Simulation summary

Q: What does r2SCAN meta-GGA give for InZnAu4 (space group Imma)?
A: The CIE L* is 90, the CIELAB a* is 4, the b* (CIELAB color) is 8 and the CIELAB chroma is 9.

Q: What does r2SCAN meta-GGA give for SnInIr2Mg4 (space group P-6m2)?
A: The CIE L* is 77, the CIELAB a* is 3, the b* (CIELAB color) is 12 and the CIELAB chroma is 12.

Task: estimate the r2SCAN meta-GGA result for AlZn2Cu7La2 (space group P2/m).
Answer: CIE L* 80, CIELAB a* 8, b* (CIELAB color) 8 and CIELAB chroma 12

Q: What does r2SCAN meta-GGA give for Ru5Y2GeSi2 (space group P4/mbm)?
A: The CIE L* is 73, the CIELAB a* is 0.00, the b* (CIELAB color) is -2 and the CIELAB chroma is 2.

Task: estimate the r2SCAN meta-GGA result for CoTiSc (space group P4/nmm).
Answer: CIE L* 73, CIELAB a* 9, b* (CIELAB color) -8 and CIELAB chroma 12

Task: estimate the r2SCAN meta-GGA result for SnIn3Ba2 (space group Cm).
Answer: CIE L* 78, CIELAB a* 0.00, b* (CIELAB color) -3 and CIELAB chroma 3

Q: What does r2SCAN meta-GGA give for Mg2Sb (space group P4/nmm)?
A: The CIE L* is 72, the CIELAB a* is 6, the b* (CIELAB color) is -4 and the CIELAB chroma is 8.

Task: estimate the r2SCAN meta-GGA result for Cu2Pt9W (space group P4/mmm).
Answer: CIE L* 86, CIELAB a* 1, b* (CIELAB color) 4 and CIELAB chroma 4

Q: What does r2SCAN meta-GGA give for ZnPtY (space group Pnma)?
A: The CIE L* is 76, the CIELAB a* is 2, the b* (CIELAB color) is 3 and the CIELAB chroma is 3.

Task: estimate the r2SCAN meta-GGA result for ScAlSi (space group Pnma).
Answer: CIE L* 77, CIELAB a* 1, b* (CIELAB color) 0.00 and CIELAB chroma 1

Task: estimate the r2SCAN meta-GGA result for AlLa2Ge3 (space group Imm2).
Answer: CIE L* 73, CIELAB a* 4, b* (CIELAB color) 0.00 and CIELAB chroma 4

Task: estimate the r2SCAN meta-GGA result for Ba2Ag4Sn3Sb (space group P-4m2).
Answer: CIE L* 69, CIELAB a* 11, b* (CIELAB color) -7 and CIELAB chroma 13

Task: estimate the r2SCAN meta-GGA result for Pt2PdY4 (space group R-3m).
Answer: CIE L* 73, CIELAB a* 3, b* (CIELAB color) 16 and CIELAB chroma 16

Q: What does r2SCAN meta-GGA give for Mg8AgSn2 (space group C2/m)?
A: The CIE L* is 88, the CIELAB a* is 0.00, the b* (CIELAB color) is -2 and the CIELAB chroma is 2.

Task: estimate the r2SCAN meta-GGA result for AgMgSrBa (space group F-43m).
Answer: CIE L* 72, CIELAB a* -9, b* (CIELAB color) -12 and CIELAB chroma 15

Q: What does r2SCAN meta-GGA give for SrIn3Al (space group I4mm)?
A: The CIE L* is 82, the CIELAB a* is 2, the b* (CIELAB color) is -8 and the CIELAB chroma is 8.

Task: estimate the r2SCAN meta-GGA result for TaHfN (space group P4/nmm).
Answer: CIE L* 78, CIELAB a* -1, b* (CIELAB color) 18 and CIELAB chroma 18

Q: What does r2SCAN meta-GGA give for Ga7Cu2Sc3 (space group R-3m)?
A: The CIE L* is 81, the CIELAB a* is 1, the b* (CIELAB color) is 0.00 and the CIELAB chroma is 1.

Task: estimate the r2SCAN meta-GGA result for Hf2TaRh5 (space group Pbam).
Answer: CIE L* 76, CIELAB a* 1, b* (CIELAB color) 1 and CIELAB chroma 2

Task: estimate the r2SCAN+rVV10 result for Pd2Y5Te2 (space group Cmce).
Answer: CIE L* 65, CIELAB a* 15, b* (CIELAB color) 3 and CIELAB chroma 16

Task: estimate the r2SCAN meta-GGA result for AuPt6B3 (space group P1).
Answer: CIE L* 78, CIELAB a* 1, b* (CIELAB color) 3 and CIELAB chroma 3

Q: What does r2SCAN meta-GGA give for Bi2SnPd8 (space group C2/m)?
A: The CIE L* is 81, the CIELAB a* is 0.00, the b* (CIELAB color) is 4 and the CIELAB chroma is 4.

Task: estimate the r2SCAN meta-GGA result for Au12Pd3Mg (space group P4/mmm).
Answer: CIE L* 79, CIELAB a* 4, b* (CIELAB color) 3 and CIELAB chroma 5

Task: estimate the r2SCAN meta-GGA result for Ta3MoCr8 (space group P3m1).
Answer: CIE L* 83, CIELAB a* 0.00, b* (CIELAB color) -2 and CIELAB chroma 2